Computed values

When the (102) tetragonal Ag2AlBSe4 surface (space group I-4) (terminated by 2 Se, with Ag2AlBSe beneath, from the bulk band edges) is calculated with DFT-r2SCAN, the valence band maximum below the vacuum level is 5.8 eV.
We ran r²SCAN with HSE06 band edges on a S interstitial in orthorhombic CaAl4S7 (space group Pmn2_1) (defect formation energy minimized over growth conditions) (remark: further charges may be stable) and found that its formation energy for EF in the middle of the band gap is 1.24 eV.
We ran DFT-r2SCAN on Bi replacing Pt in a sheet of HfSnPtS6 (1 out of 4) and found that its energy of substitution is 1.3 eV.
When tetragonal Rb4Ag3F10 (space group I4/mmm) is calculated with DFT-r2SCAN, the saturation magnetization is 0.026 T and the DOS spin polarization at EF is -10 %.
We ran DFT-HSE06 on Al replacing Ti in monoclinic TiSnO3 (space group P2_1/m) and found that its ε(+1/−1) − Ev is 0.67 eV and its Ec − ε(+1/−1) is 2.41 eV.
We ran DFT-r2SCAN on HfFeNiAl (space group F-43m) and found that its E_f is -0.4 eV per atom.
When rhombohedral CaPbF6 (space group R-3) is calculated with PBEsol+D3 (remark: doubtful: it relaxed to a cell whose proportions differ from the given one's by over 8%), the softest optical mode frequency at q = 0 (negative if unstable) is 83.65 cm-1.
We ran DFT-r2SCAN on CoSi2 on Si(111), with segregated Ba and found that its interface energy E_int is 0.70 J m⁻².
We ran r²SCAN+rVV10 on Cs6PbS4 (space group P63mc) and found that its n-type DOS effective mass is 3.8 m₀, its effective DOS Nc (T = 300 K) is 1.9e+20 cm⁻³, its energy separation to the next conduction band is 0.47 eV, its hole mass is 11 m₀, its effective hole mass for density of states calculations is 17 m₀ and its valence band effective density of states Nv at 300 K is 1.7e+21 cm⁻³.
When tetragonal La2Pd4GaGe3 (space group P-4m2) is calculated with DFT-r2SCAN, the perceptual lightness L* is 76, the CIE 1976 a* coordinate is 1, the colour coordinate b* is 11 and the CIELAB chroma C* is 11.
When the Mg2Ge(111)/Ge(111) heterojunction is calculated with r²SCAN+rVV10 with HSE06 band edges, the VBM of the film relative to the substrate is -0.459 eV and the CBM of the film relative to the substrate is -0.708 eV.
We ran r²SCAN+rVV10 on PdVTe2 (space group Pmna) and found that its computed band gap including spin-orbit coupling is 0.00 eV.
When monoclinic Sr2ZrMoO6 (space group P2_1/c) is calculated with r²SCAN+U, the Mo–O nearest-neighbor distance is 2.01 Å, the Zr–O nearest-neighbor distance is 2.06 Å and the Sr–O nearest-neighbor distance is 2.55 Å.
When conduction electrons in monoclinic Ta2PdSe2S4 (space group C2/m) is calculated with r²SCAN with spin–orbit coupling (remark: The undoped crystal's own electrons and holes change the coefficient by 10 μV/K or more up to 10²¹ per cm³ at 300 K, up to 10²¹ at 600 K and up to 10²¹ at 900 K, and the second set's often at heavier doping and lower temperature too. Those values hang on the overlap, and on giving electrons and holes the same relaxation time. r2SCAN can close a real gap. HSE06 gives these bands no gap), the maximum S²σ/τ at 300 K is 2.7 ×10¹⁰ W/(m K² s), the maximum S²σ/τ at 600 K is 3.4 ×10¹⁰ W/(m K² s) and the maximum S²σ/τ at 900 K is 3.5 ×10¹⁰ W/(m K² s).
We ran DFT-r2SCAN on tetragonal Ti6MnFe (space group I4/mmm) and found that its Néel transition temperature is 241 K, its mean-field ordering temperature is 395 K, its Curie–Weiss temperature is -384 K, its magnon bandwidth W is 195 meV, its speed of the fastest magnons is 68 km/s and its slowest magnon speed is 34 km/s.
When cubic ordered Hf0.75Ti0.25N (space group Pm-3m) is calculated with DFT-r2SCAN, the imaginary part of the interband dielectric function at 3 eV is 1.2 and the imaginary part of the interband dielectric function at 5 eV is 3.7.
When monoclinic C4H12N4O6 (space group C2/c) is calculated with DFT-HSE06, the computed Eg is 5.4 eV.
We ran r²SCAN with spin–orbit coupling on monoclinic Sn2TeSe6 (space group C2/m) (remark: The undoped crystal's own electrons and holes change the coefficient by 10 μV/K or more up to 10¹⁹ per cm³ at 600 K and up to 10²⁰ at 900 K, and the second set's often at heavier doping and lower temperature too. Those values, of which some even have their sign reversed, hang on the gap, and on giving electrons and holes the same relaxation time. r2SCAN usually makes a gap too narrow. HSE06 gives these bands a gap of 0.58 eV) and found that its σ/τ (undoped, 300 K) is 0.0054 ×10¹⁸ per Ω m s, its σ/τ (undoped, 600 K) is 0.36 ×10¹⁸ per Ω m s and its σ/τ (undoped, 900 K) is 1.8 ×10¹⁸ per Ω m s.
When Na18MnV5Cl36 (space group P-1) is calculated with DFT-HSE06 (remark: the magnetic order is undecided), the largest atom-resolved magnetic moment is 3.73 μ_B, the saturation magnetization is 0.10 T and the energetic preference for ferromagnetism over the lowest-lying alternative ordering is 0.0 meV per magnetic atom.
We ran r²SCAN+U+rVV10 on monoclinic KCuMnCl5 (space group C2/c) and found that its saturation magnetization is 0.24 T.
When trigonal Ta2Ge2C (space group P-3m1) is calculated with DFT-r2SCAN, the net spin moment is 0.0 μB per atom.
We ran r²SCAN with HSE06 band edges on Hf5Ge3 on SiGe(110) and found that its Ec − EF at the interface is 0.395 eV and its EF − Ev at the interface is 0.640 eV.
When HfZrPd2 (space group Pmc21) is calculated with DFT-r2SCAN, the E_f is -0.7 eV per atom.
We ran DFT-r2SCAN on rhombohedral Li2SrP2O7 (space group R32) and found that its mean Bader atomic volume of lithium is 3.4 Å³, its mean Bader atomic volume of strontium is 17.8 Å³, its mean Bader atomic volume of phosphorus is 2.8 Å³ and its mean Bader atomic volume of oxygen is 18.5 Å³.